stannite-type Cu2CoSiS4 by DFT-PBE → formation energy from the elements -0.41 eV/atom
rubidium azide in P4/mmm, at 4 GPa by DFT-PBEsol → cell volume per atom 16.6 Å3/atom
CsCl-type SiRu in Pm-3m by PBEsol+SOC → formation energy from the elements -0.71 eV/atom [measured: SiRu (phase not stated): formation enthalpy -67 kJ/mol (298 K)]
GdScSb in P4/nmm, element: H by DFT-r2SCAN → average H binding energy at interstitial sites 0.84 eV/atom, relative volume change on filling with hydrogen -0.1 %, inserted H per f.u. 0.5, E_hull of the H-filled phase (that phase excluded from the hull) 19 meV per atom, volume increment on hydrogen uptake, ΔV/N_H -0.1 Å3
GeIBr in Pnma by r2SCAN+rVV10 → static dielectric constant 17.9
NaCaCrH6 in F-43m by DFT-r2SCAN → crystal density 2.13 g/cm3, formation energy ΔEcp relative to the most competing phases -11 meV per atom, energy of cohesion 2.66 eV/atom
Hf2N2S in P6_3/mmc by DFT-r2SCAN → crystal density 9.75 g/cm3, formation energy ΔEcp relative to the most competing phases -143 meV per atom, energy of cohesion 7.05 eV/atom
dicobalt phosphide in Fm-3m, lattice fixed to that of Ir2P by DFT-PBEsol → avg. NN distance rNN 2.396 angstrom, ⟨dNN⟩ (Co site, 4-fold coordination) 2.396 angstrom